TiMoRuTe in P4/nmm, element: Te
functional: harmonic phonons in HSE06 (as a correction to r²SCAN's)
upper-to-lower edge frequency ratio of the lowest phonon band gap (HSE06, 1 if no gap): 1
harmonic ZPVE at the HSE06 level: 35.2 meV per atom
vibrational contribution to the entropy at T = 298 K at the HSE06 level: 118.0 J/(mol K)
lattice heat capacity at 298 K from HSE06 harmonic phonons: 92.4 J/(mol K)
Te phonon band center from HSE06: 161 cm^-1
Te mean force constant ⟨F⟩ from HSE06: 214 N/m

Li₅AlH₂F₆ in P4₃32
functional: harmonic phonons in HSE06 (as a correction to r²SCAN's)
upper-to-lower edge frequency ratio of the lowest phonon band gap (HSE06, 1 if no gap): 1.2
harmonic ZPVE at the HSE06 level: 79.6 meV per atom
vibrational contribution to the entropy at T = 298 K at the HSE06 level: 228 J/(mol K)
lattice heat capacity at 298 K from HSE06 harmonic phonons: 249 J/(mol K)

Li₂BaHfS₄ in I4̄2m
functional: harmonic phonons in HSE06 (as a correction to r²SCAN's)
upper-to-lower edge frequency ratio of the lowest phonon band gap (HSE06, 1 if no gap): 1.04
harmonic ZPVE at the HSE06 level: 37.2 meV per atom
vibrational contribution to the entropy at T = 298 K at the HSE06 level: 252.8 J/(mol K)
lattice heat capacity at 298 K from HSE06 harmonic phonons: 181.6 J/(mol K)

Sr2MnWO6 in P21/c, element: O
functional: harmonic phonons in HSE06 (as a correction to r²SCAN's, with PBEsol+U's Born charges)
upper-to-lower edge frequency ratio of the lowest phonon band gap (HSE06, 1 if no gap): 1.11
harmonic ZPVE at the HSE06 level: 57.5 meV per atom
vibrational contribution to the entropy at T = 298 K at the HSE06 level: 237 J/(mol K)
lattice heat capacity at 298 K from HSE06 harmonic phonons: 201 J/(mol K)
O-projected mean phonon frequency ⟨ω⟩ from HSE06: 409 cm^-1
O mean force constant ⟨F⟩ from HSE06: 195 N/m

MgO₂ in Pa3̄
functional: harmonic phonons in HSE06 (as a correction to r²SCAN's)
upper-to-lower edge frequency ratio of the lowest phonon band gap (HSE06, 1 if no gap): 1.65
harmonic ZPVE at the HSE06 level: 80.1 meV per atom
vibrational contribution to the entropy at T = 298 K at the HSE06 level: 41.7 J/(mol K)
lattice heat capacity at 298 K from HSE06 harmonic phonons: 53.1 J/(mol K)

Ba₂SrAu₂Al₂O₅ in I2₁2₁2₁
functional: harmonic phonons in HSE06 (as a correction to r²SCAN's)
upper-to-lower edge frequency ratio of the lowest phonon band gap (HSE06, 1 if no gap): 1.02
harmonic ZPVE at the HSE06 level: 52.7 meV per atom
vibrational contribution to the entropy at T = 298 K at the HSE06 level: 364 J/(mol K)
lattice heat capacity at 298 K from HSE06 harmonic phonons: 245 J/(mol K)

CaFe2O4-type SrSc₂O₄, element: Sr
functional: harmonic phonons in HSE06 (as a correction to r²SCAN's)
upper-to-lower edge frequency ratio of the lowest phonon band gap (HSE06, 1 if no gap): 1
harmonic ZPVE at the HSE06 level: 62.2 meV per atom
vibrational contribution to the entropy at T = 298 K at the HSE06 level: 130.2 J/(mol K)
lattice heat capacity at 298 K from HSE06 harmonic phonons: 138.6 J/(mol K)
Sr phonon band center from HSE06: 157 cm^-1
Sr mean force constant ⟨F⟩ from HSE06: 149 N/m

chalcopyrite-type BeSiP₂
functional: harmonic phonons in HSE06 (as a correction to r²SCAN's)
upper-to-lower edge frequency ratio of the lowest phonon band gap (HSE06, 1 if no gap): 1.14
harmonic ZPVE at the HSE06 level: 72.3 meV per atom
vibrational contribution to the entropy at T = 298 K at the HSE06 level: 63.6 J/(mol K)
lattice heat capacity at 298 K from HSE06 harmonic phonons: 73.6 J/(mol K)

SrScO(BO3) in Pnma, element: Sr
functional: harmonic phonons in HSE06 (as a correction to r²SCAN's)
upper-to-lower edge frequency ratio of the lowest phonon band gap (HSE06, 1 if no gap): 1.04
harmonic ZPVE at the HSE06 level: 84.3 meV per atom
vibrational contribution to the entropy at T = 298 K at the HSE06 level: 122.5 J/(mol K)
lattice heat capacity at 298 K from HSE06 harmonic phonons: 121.1 J/(mol K)
Sr phonon band center from HSE06: 150 cm^-1
Sr mean force constant ⟨F⟩ from HSE06: 140 N/m

Cu₃VTeS₃ in R3m, element: Cu
functional: harmonic phonons in HSE06 (as a correction to r²SCAN's)
upper-to-lower edge frequency ratio of the lowest phonon band gap (HSE06, 1 if no gap): 1.17
harmonic ZPVE at the HSE06 level: 39.0 meV per atom
vibrational contribution to the entropy at T = 298 K at the HSE06 level: 247.2 J/(mol K)
lattice heat capacity at 298 K from HSE06 harmonic phonons: 179.2 J/(mol K)
Cu phonon band center from HSE06: 134 cm^-1
Cu mean force constant ⟨F⟩ from HSE06: 82 N/m

CuSc3O5 in C2/c, element: Cu
functional: harmonic phonons in HSE06 (as a correction to r²SCAN's)
upper-to-lower edge frequency ratio of the lowest phonon band gap (HSE06, 1 if no gap): 1
harmonic ZPVE at the HSE06 level: 65.5 meV per atom
vibrational contribution to the entropy at T = 298 K at the HSE06 level: 163.8 J/(mol K)
lattice heat capacity at 298 K from HSE06 harmonic phonons: 173.7 J/(mol K)
Cu phonon band center from HSE06: 147 cm^-1
Cu mean force constant ⟨F⟩ from HSE06: 115 N/m

KCuS₂ in Cmcm, element: Cu
functional: harmonic phonons in HSE06 (as a correction to r²SCAN's)
upper-to-lower edge frequency ratio of the lowest phonon band gap (HSE06, 1 if no gap): 1.34
harmonic ZPVE at the HSE06 level: 34.6 meV per atom
vibrational contribution to the entropy at T = 298 K at the HSE06 level: 141.2 J/(mol K)
lattice heat capacity at 298 K from HSE06 harmonic phonons: 91.2 J/(mol K)
Cu phonon band center from HSE06: 208 cm^-1
Cu mean force constant ⟨F⟩ from HSE06: 237 N/m

Cu₄TiS₄ in I4̄2m, element: Cu
functional: harmonic phonons in HSE06 (as a correction to r²SCAN's)
upper-to-lower edge frequency ratio of the lowest phonon band gap (HSE06, 1 if no gap): 1.14
harmonic ZPVE at the HSE06 level: 38.2 meV per atom
vibrational contribution to the entropy at T = 298 K at the HSE06 level: 279.0 J/(mol K)
lattice heat capacity at 298 K from HSE06 harmonic phonons: 203.4 J/(mol K)
Cu phonon band center from HSE06: 117 cm^-1
Cu mean force constant ⟨F⟩ from HSE06: 63 N/m

MgSnO3 in R3c, element: O
functional: harmonic phonons in HSE06 (as a correction to r²SCAN's)
upper-to-lower edge frequency ratio of the lowest phonon band gap (HSE06, 1 if no gap): 1.16
harmonic ZPVE at the HSE06 level: 72.0 meV per atom
vibrational contribution to the entropy at T = 298 K at the HSE06 level: 80.0 J/(mol K)
lattice heat capacity at 298 K from HSE06 harmonic phonons: 92.5 J/(mol K)
O-projected mean phonon frequency ⟨ω⟩ from HSE06: 464 cm^-1
O mean force constant ⟨F⟩ from HSE06: 225 N/m

Li2O in P42/mnm, element: O
functional: harmonic phonons in HSE06 (as a correction to r²SCAN's)
upper-to-lower edge frequency ratio of the lowest phonon band gap (HSE06, 1 if no gap): 1
harmonic ZPVE at the HSE06 level: 80.0 meV per atom
vibrational contribution to the entropy at T = 298 K at the HSE06 level: 40.2 J/(mol K)
lattice heat capacity at 298 K from HSE06 harmonic phonons: 52.2 J/(mol K)
O-projected mean phonon frequency ⟨ω⟩ from HSE06: 382 cm^-1
O mean force constant ⟨F⟩ from HSE06: 161 N/m
experiment: Li2O (Fm-3m): standard entropy = 37.93 J/(mol K) (298 K), heat capacity = 54.1 J/(mol K) (298 K)

HfS₃ in P2₁/m
functional: harmonic phonons in HSE06+D3 (as a correction to r²SCAN+rVV10's)
upper-to-lower edge frequency ratio of the lowest phonon band gap (HSE06, 1 if no gap): 1.49
harmonic ZPVE at the HSE06 level: 44.8 meV per atom
vibrational contribution to the entropy at T = 298 K at the HSE06 level: 106.8 J/(mol K)
lattice heat capacity at 298 K from HSE06 harmonic phonons: 87.6 J/(mol K)

Ta₂VB₃O₁₂ in I4₁/amd
functional: harmonic phonons in HSE06 (as a correction to r²SCAN's)
upper-to-lower edge frequency ratio of the lowest phonon band gap (HSE06, 1 if no gap): 1.01
harmonic ZPVE at the HSE06 level: 103.2 meV per atom
vibrational contribution to the entropy at T = 298 K at the HSE06 level: 203 J/(mol K)
lattice heat capacity at 298 K from HSE06 harmonic phonons: 263 J/(mol K)

Ca₄Nb₂O₉ in P3c1, element: O
functional: harmonic phonons in HSE06 (as a correction to r²SCAN's)
upper-to-lower edge frequency ratio of the lowest phonon band gap (HSE06, 1 if no gap): 1.04
harmonic ZPVE at the HSE06 level: 63.1 meV per atom
vibrational contribution to the entropy at T = 298 K at the HSE06 level: 296 J/(mol K)
lattice heat capacity at 298 K from HSE06 harmonic phonons: 294 J/(mol K)
O-projected mean phonon frequency ⟨ω⟩ from HSE06: 410 cm^-1
O mean force constant ⟨F⟩ from HSE06: 191 N/m

Li₁₆O₇ in Fm3̄m, element: O
functional: harmonic phonons in HSE06 (as a correction to r²SCAN's)
upper-to-lower edge frequency ratio of the lowest phonon band gap (HSE06, 1 if no gap): 1
harmonic ZPVE at the HSE06 level: 78.4 meV per atom
vibrational contribution to the entropy at T = 298 K at the HSE06 level: 299 J/(mol K)
lattice heat capacity at 298 K from HSE06 harmonic phonons: 407 J/(mol K)
O-projected mean phonon frequency ⟨ω⟩ from HSE06: 373 cm^-1
O mean force constant ⟨F⟩ from HSE06: 143 N/m

Ba₃Sr₄O₇ in R3̄m, element: Ba
functional: harmonic phonons in HSE06 (as a correction to r²SCAN's)
upper-to-lower edge frequency ratio of the lowest phonon band gap (HSE06, 1 if no gap): 1
harmonic ZPVE at the HSE06 level: 35.8 meV per atom
vibrational contribution to the entropy at T = 298 K at the HSE06 level: 438 J/(mol K)
lattice heat capacity at 298 K from HSE06 harmonic phonons: 321 J/(mol K)
Ba phonon band center from HSE06: 100 cm^-1
Ba mean force constant ⟨F⟩ from HSE06: 97.8 N/m

PaNbO5 in Pnma, element: O
functional: harmonic phonons in HSE06 (as a correction to r²SCAN's)
upper-to-lower edge frequency ratio of the lowest phonon band gap (HSE06, 1 if no gap): 1.11
harmonic ZPVE at the HSE06 level: 61.6 meV per atom
vibrational contribution to the entropy at T = 298 K at the HSE06 level: 150.5 J/(mol K)
lattice heat capacity at 298 K from HSE06 harmonic phonons: 138.6 J/(mol K)
O-projected mean phonon frequency ⟨ω⟩ from HSE06: 384 cm^-1
O mean force constant ⟨F⟩ from HSE06: 184 N/m